We ran r²SCAN on intermetallic Sr3Au3Zn8 in Immm, No. 71 and found that its ρλ figure of merit along the worst transport axis is 20.0 ×10⁻¹⁶ Ω m².

We ran r²SCAN on scandium titanium phosphide (Sc2TiP3) in C2/m, No. 12 and found that its ρλ figure of merit along the worst transport axis is 20.6 ×10⁻¹⁶ Ω m².

When Nb2Mo8Ga in C2/m is calculated with r²SCAN, the ρλ figure of merit along the worst transport axis is 18.9 ×10⁻¹⁶ Ω m².

When lanthanum tin oxide (La3SnO) in Imm2, No. 44 is calculated with r2SCAN+rVV10, the ρλ figure of merit along the worst transport axis is 28.4 ×10⁻¹⁶ Ω m² and the spin polarization P of the electric current is 3 %.

When strontium palladium indium silicide (SrPd2InSi) in P4/nmm, No. 129 is calculated with r²SCAN, the ρλ figure of merit along the worst transport axis is 19.2 ×10⁻¹⁶ Ω m².

We ran r²SCAN on intermetallic Co3InSn5 in C2/m, No. 12 and found that its ρλ figure of merit along the worst transport axis is 44.9 ×10⁻¹⁶ Ω m² and its spin polarization P of the electric current is 90 %.

We ran r²SCAN on intermetallic Ca3IrAg in Fmmm, No. 69 and found that its ρλ figure of merit along the worst transport axis is 32.6 ×10⁻¹⁶ Ω m².

When CaCo2O10P2 in Fddd, No. 70 is calculated with r2SCAN+U, the ρλ figure of merit along the worst transport axis is 114 ×10⁻¹⁶ Ω m² and the spin polarization P of the electric current is -41 %.

We ran r2SCAN+rVV10 on strontium calcium tin nitride (Sr2CaSnN) in P4/mmm, No. 123 and found that its ρλ figure of merit along the worst transport axis is 44.5 ×10⁻¹⁶ Ω m².

We ran r²SCAN on intermetallic Mg3Au2Bi in P4/mmm, No. 123 and found that its ρλ figure of merit along the worst transport axis is 14.6 ×10⁻¹⁶ Ω m².

When intermetallic Zr5Pt in Cm, No. 8 is calculated with r²SCAN, the ρλ figure of merit along the worst transport axis is 21.5 ×10⁻¹⁶ Ω m².

We ran r²SCAN on Mg2ZnAl3 in R-3m and found that its ρλ figure of merit along the worst transport axis is 9.18 ×10⁻¹⁶ Ω m².

We ran r²SCAN on Ti4SiP in P4/mcc and found that its ρλ figure of merit along the worst transport axis is 32.7 ×10⁻¹⁶ Ω m².

When intermetallic LaCuAuGa2 in Imm2, No. 44 is calculated with r²SCAN, the ρλ figure of merit along the worst transport axis is 15.9 ×10⁻¹⁶ Ω m².

We ran r²SCAN on Sr2Ir3PtGe4 in P-4m2 and found that its ρλ figure of merit along the worst transport axis is 41.6 ×10⁻¹⁶ Ω m².

When Ag15Al4Sn in P4/mmm is calculated with r²SCAN, the ρλ figure of merit along the worst transport axis is 12.6 ×10⁻¹⁶ Ω m².